{"formula": "CsNa2SbCl6", "sg": "R3", "xc": "r²SCAN+rVV10", "cell volume V (hexagonal axes, 30 atoms) [Å³]": 862.5, "volume per atom [Å³]": 28.75}
{"formula": "LuZr3", "sg": "P-6m2, no. 187", "xc": "mBEEF", "cell volume [Å³]": 97.35, "number of formula units Z": 1, "volume per atom [Å³]": 24.34}